- half-Heusler HfNiPb: OFR2 hole mass (harmonic mean over directions) 0.444 m_e
- BaAlH₅ in Pna2₁: DFT-r2SCAN electronic permittivity 4.33, ionic permittivity 11.0, refractive index 2.08, birefringence 0.025, reflectance below the gap 0.123, electronic polarisability 10.3 Å³ per formula unit
- LiTiCoSn in F4̄3m: DFT-PBEsol density 7.047 g/cm³, mean distance to the nearest neighbour 2.610 Å, lattice constant a 6.029 Å, mean distance from the Co site to its 8 nearest neighbours 2.610 Å
- Cr3FeIr12 in P4/mmm, 193Ir Mössbauer spectrum: DFT-r2SCAN mean isomer shift against Ir metal 0.58 mm/s
- CuInSiSe4 in I-4, light: 638, lifetime: 1, gap: HSE06, bands: semilocal, shift: -0.3: a photovoltaic cell's simulation (drift-diffusion from r2SCAN and HSE06, with an input set by hand) (remark: with an input set by hand) cell efficiency under the laser at 638 nm 51.2 %, open-circuit voltage under the laser at 638 nm 1.33 V, short-circuit current per watt under the laser at 638 nm 495 mA/W, fill factor under the laser at 638 nm 77 %
- CrSb(PO₄)₂ (101̄) in P2₁/m, top layer O, then 2 O, from the bulk band edges: DFT-HSE06 surface ionization energy 8.08 eV
- MgFePd₂ in P4/mmm: DFT-r2SCAN colour CIELAB (L*) 84, colour CIELAB (a*) 0.00, colour CIELAB (b*) 10, colour CIELAB (C*) 10
- Ta₂V₃W in R3̄m: SevenNet-0 (machine-learned potential) lowest optical phonon at the zone centre (negative if imaginary) 64.87 cm⁻¹